{"formula": "Cu4 In1 Li1", "sg": "F-43m, #216", "xc": "DFT (PBEsol)", "cell volume (Z = 4) [Å³]": 329.2, "volume per atom [Å³]": 13.72}
{"formula": "Al1 Hf1 Mn1", "sg": "Imma, #74", "xc": "DFT (r2SCAN)", "cell volume [Å³]": 200.2, "number of formula units Z": 4, "volume per atom [Å³]": 16.68}